Simulation summary

[DFT (PBE)] A15 niobium-germanium: volume of the unit cell = 137.5 Å³, number of formula units Z = 2, volume per atom = 17.18 Å³
[DFT (PBEsol)] tetragonal HfZrAg intermetallic (#107): volume of the conventional unit cell (6 atoms) = 121.2 Å³, volume per atom = 20.21 Å³
[PBE+D3(BJ)] tetragonal Br2GeIRb (#123): cell volume V = 176.9 Å³, number of atoms in the cell = 5
[hybrid DFT (HSE06)] CuCrO4 (Cmcm): volume of the conventional unit cell = 291.8 Å³, number of formula units Z = 4
[rigid-ion Morse (force field)] 2H delafossite copper aluminum oxide: cell volume V = 78.72 Å³, number of formula units Z = 2, volume per atom = 9.840 Å³
[DFT (r2SCAN)] Sr2Zn3Ge5 (P-4m2): volume of the conventional unit cell (Z = 1) = 212.6 Å³
[r2SCAN+rVV10] triclinic PtSSe3Te (#1): unit cell volume = 287.9 Å³, number of atoms in the cell = 12
[DFT (PBE)] Pb3ZrTi2O9 (P4/mmm): unit-cell volume = 199.2 Å³, number of atoms in the cell = 15, volume per atom = 13.28 Å³